Ba₂Ni₇F₁₈ [P1̄] by r²SCAN+U → net magnetization 0.07 μB/atom
Gd₅Ti₂TaO₁₄ [P1] by DFT (r2SCAN) (remark: the magnetic order is undecided) → net magnetization 0.00 μB/atom
DyCu₃B₂ [P6/mmm] by PBEsol+SOC → net magnetization 0.80 μB/atom
FeCu₂Al₄ [R3̄m], (0001) facet, slab thickness = 6.6 Å by DFT (PBEsol) → net magnetization 0.09 μB/atom
Ti₃VRh₂ [P4/mmm] by DFT (r2SCAN) → net magnetization 0.00 μB/atom
PdSn4 [Ccce] by r²SCAN+rVV10 → net magnetization 0.00 μB/atom
MgFeSi₄O₁₀ [P4/ncc] by r²SCAN+U → net magnetization 0.25 μB/atom
NiCo₆Ge [P6̄m2], (0001) biaxial strain, ε∥ = +1.5%, ε⊥ = 0 by DFT (r2SCAN) → net magnetization 1.38 μB/atom
ScTi₂W [P4/mmm] by DFT (r2SCAN) → net magnetization 0.39 μB/atom
RbBaCuSnSe₄ [I4̄] by hybrid DFT (HSE06) → net magnetization 0.00 μB/atom
Y₂Mg₂Si₂Te [R3̄m] by r²SCAN+rVV10 → net magnetization 0.00 μB/atom
La₄InS₃ [Pm3̄m] by DFT (r2SCAN) → net magnetization 0.00 μB/atom
IrRuNi2Si2 [P4mm] by DFT (r2SCAN) → net magnetization 0.33 μB/atom
IrVTe₄ [Cm] by r²SCAN+rVV10 → net magnetization 0.00 μB/atom
TiInF₆ [R3̄m] by DFT (PBEsol) (remark: doubtful) → net magnetization 0.06 μB/atom
Rb₂InPuCl₆ [P2₁/c] by r²SCAN+rVV10 → net magnetization 0.50 μB/atom
C₁₂H₁₀CuN₁₂ [P1̄] by rVV10 → net magnetization 0.03 μB/atom
Rb₃OCl [Pnma] by DFT (r2SCAN) → net magnetization 0.00 μB/atom
TaMn₄Pt₁₅ [P4/mmm] by DFT (r2SCAN) → net magnetization 0.95 μB/atom
Na₃Os₂Sb₅ [R3̄m] by DFT (r2SCAN) → net magnetization 0.00 μB/atom
CsSrInS₃ [Cmcm] by vdW-DF3-opt2 → net magnetization 0.00 μB/atom
MnPd [Pm3̄m] by DFT-LDA (remark: in its own antiferromagnetic order) → net magnetization 0.00 μB/atom
Tb2Ni6ZnAl8Si [Cmmm] by DFT (r2SCAN) (remark: 4f moments left out) → net magnetization 0.00 μB/atom
Eu₃Pd₂ [R3̄] by DFT (r2SCAN) → net magnetization 4.33 μB/atom